{"formula": "orthorhombic Ag₂CdGeSeTe₃", "sg": "#40", "xc": "PBEsol", "unit-cell volume [Å³]": 949.3, "number of atoms in the cell": 32, "volume per atom [Å³]": 29.67}
{"formula": "hexagonal LaYRu₆Sn₄", "sg": "#191", "xc": "MACE-MPA-0 (machine-learned potential)", "unit cell volume [Å³]": 237.1, "number of formula units Z": 1, "volume per atom [Å³]": 19.76}